Computed values

formula, symmetry, functional, result
K2NaEuCl6, R-3m, r2SCAN+rVV10 shifted to the HSE06 gap, calculated absorption threshold measured from the band-gap energy 0.13 eV; energy at which direct absorption first reaches 10 per micrometre 7.76 eV; absorption coefficient at 589 nm from direct transitions 0.00 per μm; ideal solar cell efficiency for a 0.5 μm thick absorber with direct absorption only 8.4 %
Na2TeI6, No. 148, r2SCAN shifted to the HSE06 gap+SOC, calculated absorption threshold measured from the band-gap energy 0.08 eV; energy at which direct absorption first reaches 10 per micrometre 2.34 eV; absorption coefficient at 589 nm from direct transitions 0.00 per μm; ideal solar cell efficiency for a 0.5 μm thick absorber with direct absorption only 16.6 %
GaCrV2O6, No. 146, r2SCAN+U shifted to the HSE06 gap, calculated absorption threshold measured from the band-gap energy 0.05 eV; energy at which direct absorption first reaches 10 per micrometre 3.05 eV; absorption coefficient at 589 nm from direct transitions 0.00 per μm; ideal solar cell efficiency for a 0.5 μm thick absorber with direct absorption only 8.9 %
AgGeO3, No. 51, r2SCAN+rVV10 shifted to the HSE06 gap, calculated absorption threshold measured from the band-gap energy 0.11 eV; energy at which direct absorption first reaches 10 per micrometre 2.27 eV; absorption coefficient at 589 nm from direct transitions 0.00 per μm; ideal solar cell efficiency for a 0.5 μm thick absorber with direct absorption only 14.7 %
KCoHfSe3, No. 11, r2SCAN shifted to the HSE06 gap, calculated absorption threshold measured from the band-gap energy 0.12 eV; energy at which direct absorption first reaches 10 per micrometre 1.87 eV; absorption coefficient at 589 nm from direct transitions 7.9 per μm; ideal solar cell efficiency for a 0.5 μm thick absorber with direct absorption only 28.2 %
SrLaPSe, No. 160, r2SCAN+rVV10 shifted to the HSE06 gap, calculated absorption threshold measured from the band-gap energy 0.29 eV; energy at which direct absorption first reaches 10 per micrometre 2.13 eV; absorption coefficient at 589 nm from direct transitions 8.8 per μm; ideal solar cell efficiency for a 0.5 μm thick absorber with direct absorption only 20.7 %
RbTlBiBr6, P312, r2SCAN+rVV10 shifted to the HSE06 gap, calculated absorption threshold measured from the band-gap energy 0.15 eV; energy at which direct absorption first reaches 10 per micrometre 0.87 eV; absorption coefficient at 589 nm from direct transitions 0.22 per μm; ideal solar cell efficiency for a 0.5 μm thick absorber with direct absorption only 6.0 %
ordered Na1.5Li0.5ThTe3, No. 12, r2SCAN+rVV10 shifted to the HSE06 gap, calculated absorption threshold measured from the band-gap energy 0.42 eV; energy at which direct absorption first reaches 10 per micrometre 2.83 eV; absorption coefficient at 589 nm from direct transitions 0.00 per μm; ideal solar cell efficiency for a 0.5 μm thick absorber with direct absorption only 9.4 %
Rb2NbI6, No. 12, r2SCAN+rVV10 shifted to the HSE06 gap, calculated absorption threshold measured from the band-gap energy 0.97 eV; energy at which direct absorption first reaches 10 per micrometre 2.37 eV; absorption coefficient at 589 nm from direct transitions 0.23 per μm; ideal solar cell efficiency for a 0.5 μm thick absorber with direct absorption only 13.6 %
RbKP3, No. 69, r2SCAN+rVV10 shifted to the HSE06 gap, calculated absorption threshold measured from the band-gap energy 0.37 eV; energy at which direct absorption first reaches 10 per micrometre 2.10 eV; absorption coefficient at 589 nm from direct transitions 10 per μm; ideal solar cell efficiency for a 0.5 μm thick absorber with direct absorption only 22.0 %
Cs2RbMnCl6, I4/mmm, r2SCAN+U+rVV10 shifted to the HSE06 gap, calculated absorption threshold measured from the band-gap energy 0.14 eV; energy at which direct absorption first reaches 10 per micrometre 3.40 eV; absorption coefficient at 589 nm from direct transitions 1.7 per μm; ideal solar cell efficiency for a 0.5 μm thick absorber with direct absorption only 15.6 %
Bi3GaSe6, Cmc21, r2SCAN+rVV10 shifted to the HSE06 gap, calculated absorption threshold measured from the band-gap energy 0.38 eV; energy at which direct absorption first reaches 10 per micrometre 1.90 eV; absorption coefficient at 589 nm from direct transitions 24 per μm; ideal solar cell efficiency for a 0.5 μm thick absorber with direct absorption only 20.6 %
Pb2CuUS5, Cmc21, r2SCAN shifted to the HSE06 gap, calculated absorption threshold measured from the band-gap energy 0.26 eV; energy at which direct absorption first reaches 10 per micrometre 2.39 eV; absorption coefficient at 589 nm from direct transitions 6.7 per μm; ideal solar cell efficiency for a 0.5 μm thick absorber with direct absorption only 26.2 %
C13H13FN2O3, No. 2, r2SCAN+rVV10 shifted to the HSE06 gap, calculated absorption threshold measured from the band-gap energy 0.06 eV; energy at which direct absorption first reaches 10 per micrometre 3.34 eV; absorption coefficient at 589 nm from direct transitions 0.00 per μm; ideal solar cell efficiency for a 0.5 μm thick absorber with direct absorption only 2.0 %
K2Rh2USe6, No. 12, r2SCAN+rVV10 shifted to the HSE06 gap, calculated absorption threshold measured from the band-gap energy 0.17 eV; energy at which direct absorption first reaches 10 per micrometre 2.40 eV; absorption coefficient at 589 nm from direct transitions 1.6 per μm; ideal solar cell efficiency for a 0.5 μm thick absorber with direct absorption only 22.7 %
GdBiCu2O2S2, No. 99, r2SCAN shifted to the HSE06 gap, calculated absorption threshold measured from the band-gap energy 0.04 eV; energy at which direct absorption first reaches 10 per micrometre 2.84 eV; absorption coefficient at 589 nm from direct transitions 2.7 per μm; ideal solar cell efficiency for a 0.5 μm thick absorber with direct absorption only 25.7 %
zinc telluride, No. 136, r2SCAN+rVV10 shifted to the HSE06 gap, calculated absorption threshold measured from the band-gap energy 0.05 eV; energy at which direct absorption first reaches 10 per micrometre 3.31 eV; absorption coefficient at 589 nm from direct transitions 0.00 per μm; ideal solar cell efficiency for a 0.5 μm thick absorber with direct absorption only 13.0 %
SrPbGeS4, No. 11, r2SCAN+rVV10 shifted to the HSE06 gap, calculated absorption threshold measured from the band-gap energy 0.47 eV; energy at which direct absorption first reaches 10 per micrometre 3.51 eV; absorption coefficient at 589 nm from direct transitions 0.00 per μm; ideal solar cell efficiency for a 0.5 μm thick absorber with direct absorption only 4.8 %
Na8CmO6, No. 2, r2SCAN shifted to the HSE06 gap, calculated absorption threshold measured from the band-gap energy 0.04 eV; energy at which direct absorption first reaches 10 per micrometre 1.73 eV; absorption coefficient at 589 nm from direct transitions 2.1 per μm; ideal solar cell efficiency for a 0.5 μm thick absorber with direct absorption only 25.1 %
Rb2AgNp3S8, No. 1, r2SCAN+rVV10 shifted to the HSE06 gap, calculated absorption threshold measured from the band-gap energy 0.07 eV; energy at which direct absorption first reaches 10 per micrometre 1.15 eV; absorption coefficient at 589 nm from direct transitions 11 per μm; ideal solar cell efficiency for a 0.5 μm thick absorber with direct absorption only 25.5 %
LaBiO4, No. 15, r2SCAN shifted to the HSE06 gap, calculated absorption threshold measured from the band-gap energy 0.16 eV; energy at which direct absorption first reaches 10 per micrometre 3.22 eV; absorption coefficient at 589 nm from direct transitions 0.00 per μm; ideal solar cell efficiency for a 0.5 μm thick absorber with direct absorption only 10.1 %
Sr4FeRh2O9, No. 150, r2SCAN+U shifted to the HSE06 gap, calculated absorption threshold measured from the band-gap energy 0.01 eV; energy at which direct absorption first reaches 10 per micrometre 1.94 eV; ideal solar cell efficiency for a 0.5 μm thick absorber with direct absorption only 30.1 %
KInSnCl4, I4mm, r2SCAN+rVV10 shifted to the HSE06 gap, calculated absorption threshold measured from the band-gap energy 0.00 eV; absorption coefficient at 589 nm from direct transitions 0.00 per μm; ideal solar cell efficiency for a 0.5 μm thick absorber with direct absorption only 19.7 %
NaNb3Cl8, R-3m, r2SCAN shifted to the HSE06 gap, calculated absorption threshold measured from the band-gap energy 0.02 eV; energy at which direct absorption first reaches 10 per micrometre 1.88 eV; absorption coefficient at 589 nm from direct transitions 20 per μm; ideal solar cell efficiency for a 0.5 μm thick absorber with direct absorption only 27.0 %